Task: estimate the r2SCAN+rVV10 result for a-Zr$_{0.9}$Si$_{0.1}$O$_{2}$ (remark: a learned potential made the glass).
Answer: mass per unit volume 5.128 g/cm³, E-modulus 127 GPa, mean coordination of the cations 6.21, mean bond length 2.096 angstrom and energy of formation -3.57 eV atom⁻¹

Q: What does r2SCAN+U give for MnBaP$_{2}$O$_{7}$ in P2$_{1}$/c?
A: The formation energy per atom is -2.8 eV atom⁻¹.

Q: What does r2SCAN meta-GGA give for Ti8CuC4 in C2/m?
A: The ρλ figure of merit along the worst transport axis is 32.5 ×10⁻¹⁶ Ω m².

Task: estimate the r2SCAN meta-GGA result for $\mathrm{V_{Zr}}$[0] in Al$_{2}$GaZr in P4/mmm (calculated in a cell of 32 atoms).
Answer: near-Fermi-level density of states (DOS, window half-width ≈ 0.4 eV) 0.329 states/eV per atom

Task: estimate the PET-OMAD-S (machine-learned potential) result for SrGeNb2O8 in C2/m (-3% biaxial strain in the (001) plane).
Answer: frequency of the lowest Γ-point optical mode (negative values denote imaginary frequencies) 45.23 cm^-1

Q: What does r2SCAN meta-GGA give for RhGa$_{2}$Na$_{3}$O$_{6}$ in C2/m?
A: The V/N is 10 Å^3/atom.

Task: estimate the r2SCAN+rVV10 result for CoGd$_{4}$I$_{5}$ in P$\bar{1}$.
Answer: number of electrons in occupied 5p states per I atom 5.3 and normalized first moment of the occupied I 5p projected density of states about E$_{F}$ -4.49 eV

Q: What does r2SCAN+U give for CuAg$_{2}$O$_{2}$ in Immm?
A: The compression modulus is 101 GPa.

Q: What does r2SCAN meta-GGA give for SnPd$_{2}$LaP in P4/nmm?
A: The reflectance at 450 nm is 41 %, the reflectance at 550 nm is 47 %, the reflectance at 633 nm is 44 % and the reflectance at 650 nm is 44 %.

Task: estimate the r2SCAN meta-GGA result for Zn$_{3}$Pd$_{2}$Ca in P6/mmm.
Answer: V/N 17 Å^3/atom

Q: What does mBEEF give for VCu$_{2}$AuSe$_{4}$ in P$\bar{4}$2m?
A: The formation energy per atom is -0.4 eV atom⁻¹.

Task: estimate the r2SCAN+rVV10 result for SrMo2O5(SeO3)2 in P-1.
Answer: constant-volume specific heat (Cv, 298 K) 0.483 J/(g K)

Q: What does r2SCAN+rVV10 give for tetragonal SnO$_{2}$ (100) with a cubic Co$_{2}$MnGa (110) overlayer?
A: The shortest nearest-neighbor distance across the interface is 1.91 angstrom and the dipole potential step across the interface is -1.34 eV.

Q: What does r2SCAN meta-GGA give for Zn$_{3}$La$_{5}$Ca in P6$_{3}$/mcm?
A: The crystal density is 5.85 g/cm³.

Task: estimate the r2SCAN meta-GGA result for GaAu$_{4}$Cu$_{2}$ in I4/mmm.
Answer: L* 84, colour parameter a* 0.00, CIELAB yellow-blue coordinate b* 10 and chroma in the CIE L*a*b* colour space 10

Q: What does r2SCAN, for its lowest face give for Ti3Co20B6 in Fm-3m?
A: The surface energy is 2.63 J m-2 and the Φ is 4.59 eV.